First-principles data

## TaAlCo₃Cu (R3m, rhombohedral)
r²SCAN results
density of states within about 0.2 eV of the Fermi energy: 0.495 states/eV per atom
spin polarization near the Fermi level: -46.21 %
highest spin moment of any atom: 1.486 μB

## CaCo₃ZnAl (P2/m, monoclinic)
optB88-vdW results
density of states within about 0.2 eV of the Fermi energy: 1.007 states/eV per atom
spin polarization near the Fermi level: -51.99 %
highest spin moment of any atom: 1.221 μB

## HfAu2 (I4/mmm), at 6 GPa
WC results
density of states within about 0.2 eV of the Fermi energy: 0.471 states/eV per atom
⟨vF⟩: 2.959 10⁵ m/s

## ReFePd (P3m1, trigonal)
HLE17 results
remark: not the ground state; doubtful
density of states within about 0.2 eV of the Fermi energy: 1.089 states/eV per atom
⟨vF⟩: 3.451 10⁵ m/s